First-principles data

Sn on Si's site next to interstitial Co in diamond cubic Si in Fd-3m was studied in HSE (remark: shallow levels aren't counted), where its charge state stable across the entire band gap equals 1 e.
Within HSE, the H_i-F_O complex in rutile tin dioxide in No. 136 (remark: shallow levels aren't counted) is found to have a charge state stable across the entire band gap of 2 e.